Q: What does DFT-r2SCAN give for F₂KNb₄O₄ in P4/mmm, No. 123?
A: The unit cell volume (Z = 1) is 148.3 Å³ and the volume per atom is 13.48 Å³.

Q: What does r2SCAN+rVV10 give for IrRhS₃ in P2₁/c, No. 14?
A: The conventional cell volume (20 atoms) is 313.0 Å³.

Q: What does r2SCAN+rVV10 give for O₆PdTa₂ in Immm, No. 71?
A: The unit cell volume (36 atoms) is 437.4 Å³ and the volume per atom is 12.15 Å³.

Q: What does DFT-r2SCAN give for ordered Hf₀.₅Ti₀.₅Br₃ in Fm-3m, No. 225 (remark: not the ground state)?
A: The unit-cell volume (32 atoms) is 1155 Å³.

Task: estimate the DFT-PBE result for Ba₂CuTe₃ in P-6, No. 174.
Answer: cell volume V (Z = 1) 296.8 Å³

Q: What does PET-OMat-S (machine-learned potential) give for Al₂Ni₃Pt₃ in Fmmm, No. 69?
A: The unit-cell volume is 424.2 Å³ and the number of formula units Z is 4.

Q: What does r2SCAN+rVV10 give for Bi₂CuSbSe₅ in Pnma, No. 62?
A: The unit cell volume is 991.8 Å³ and the number of formula units Z is 4.

Q: What does DFT-PBEsol give for CaIn₃Zn in I4mm, No. 107?
A: The unit cell volume is 242.1 Å³, the number of formula units Z is 2 and the volume per atom is 24.21 Å³.